1. MgZn [Pmma]: r2SCAN volume of the conventional unit cell 69.20 Å³, number of formula units Z 2, volume per atom 17.30 Å³
2. Fr3LuF6 [I4/m]: PBEsol unit-cell volume (20 atoms) 476.4 Å³
3. TiRhGa [P63/mmc]: PBEsol unit cell volume (6 atoms) 85.48 Å³
4. 2H-SiC [P63mc]: r2SCAN cell volume (Z = 2) 41.36 Å³, volume per atom 10.34 Å³